First-principles data

crystal & space group & case & functional & remark & result \\
\hline
MnVAs & P4/nmm & - & DFT-r2SCAN & - & shear modulus 47.4 GPa; Young's modulus 125 GPa; Poisson ratio 0.31; density 6.70 g/cm³; hydrostatic bulk modulus 110 GPa; universal anisotropy index 4.6 \\
TlNa2 & C2221 & - & DFT-r2SCAN & - & plasmonic quality −ε1/ε2 at 633 nm 0.57; sunlight absorbed by an opaque piece 33 %; daylight through a 10 nm film 27 %; width of hyperbolic range 0.00 eV; mean interband ε2 from 800 to 2500 nm 47 \\
ThCuTlSe3 & Cmcm & point defect V_Se, site 8f at 0 0.37 0.57 & r²SCAN+rVV10 with HSE06 band edges & further charges may be stable & emission width at 300 K (hole capture at charge 0) 0.41 eV \\
NiBa3Sb2O9 & P-3m1 & - & r²SCAN+U & - & electron mass (in the ab plane) 0.23 m_e; electron mass (along c) 0.27 m_e \\